ringwoodite (Mg2SiO4) was studied in WC, where its calculated electronic band gap equals 4.8 eV. Experiment gives Mg2SiO4 (forsterite, Pnma) a band gap of 8.7 eV (300 K, normal-incidence specular reflectance). Mg(NH2)Br in C222_1, #20 was studied in r2SCAN+rVV10, where its exfoliation energy per unit area equals 10.1 meV/Å^2. Within PW91, Mo2AlN in P6_3/mmc, #194 is found to have an electronic density of states near the Fermi level (within about 0.2 eV) of 0.791 states/eV per atom. Sr2TaSbO6 in C2/m, #12 was studied in DFT-r2SCAN, where its ε_∞ equals 5.60, its wavenumber of the lowest optical phonon at the Γ point equals -183 cm^-1 and its max. Gamma-point phonon frequency (incl. LO/TO splitting) equals 753 cm^-1. Sc3YN in Pm-3m, #221 was studied in DFT-PBEsol, where its bulk elastic modulus equals 83 GPa. RbAuBr4 in C2/c, #15 was studied in r2SCAN+rVV10, where its crystallographic density D_x equals 5.11 g/cm^3 and its energy of cohesion equals 2.62 eV atom⁻¹. Measurements on RbAuBr4 (phase not stated) find a density of 4.92 g/cm³ (pycnometry). Na4Bi2Te in C2/m, #12 (wavelength: 633, thickness: 10) was studied in DFT-r2SCAN, where its lowest of the three principal plasma energies equals 0.41 eV, its reflectance at 633 nm equals 45 %, its plasmonic quality factor −ε_1/ε_2 at 633 nm equals 0.11, its perceptual lightness L* equals 71, its CIELAB a* equals -1 and its CIE b* equals 12. Within DFT-PBEsol, AlBNP in P3m1, #156 (+0.8% biaxial strain in the (0001) plane) is found to have a lowest zone-centre optic mode frequency (negative when imaginary) of 177.0 cm^-1, an average lattice thermal conductivity at 300 K of 178.9 W m⁻¹ K⁻¹, a lattice contribution to the thermal conductivity normal to the c axis at 300 K of 208.4 W m⁻¹ K⁻¹, a lattice thermal conductivity κ_L along c at 300 K of 119.8 W m⁻¹ K⁻¹ and a directionally averaged lattice thermal conductivity at 300 K without isotope scattering of 182.8 W m⁻¹ K⁻¹. Within DFT-PBEsol, AuCrO2 in R-3m, #166 is found to have a calculated electronic band gap of 0.8 eV. KVI3 in P6_3/mmc, #194 was studied in DFT-PBE, where its volume equals 38 A^3/atom. RbTmS2 in R-3m was studied in DFT-HSE06 (remark: 4f levels left out), where its calculated E_g (direct) equals 3.99 eV. BrCl3O in P2_1, #4 was studied in rev-vdW-DF2, where its E_form equals 0.0 eV atom⁻¹. Within r2SCAN+rVV10, CaBi2Te4 in R-3m, #166 is found to have a volume of 34 A^3/atom. V2OF5 in C2, #5 was studied in r2SCAN+U, where its calculated electronic band gap equals 0.4 eV. PO2Cl3 in Pc, #7 was studied in r2SCAN+D4, where its calculated electronic band gap equals 3.3 eV. KCrN2H2 in R-3m was studied in DFT-HSE06, where its calculated electronic band gap equals 2.1 eV.